Calculated properties

## monoclinic ordered Ge0.25Sn0.75O2 in P2/m
PBE+D3 results
unit cell volume (12 atoms): 143.0 Å³
volume per atom: 11.92 Å³

## triclinic C4N5S3 in P-1
r²SCAN+D3(BJ) results
unit cell volume (24 atoms): 324.5 Å³

## tetragonal Ti2NiSi2 in P4/mbm
r²SCAN results
unit cell volume: 137.3 Å³
number of atoms in the cell: 10
volume per atom: 13.73 Å³

## orthorhombic YSc2N3 in Immm
r²SCAN results
cell volume: 150.8 Å³
number of formula units Z: 2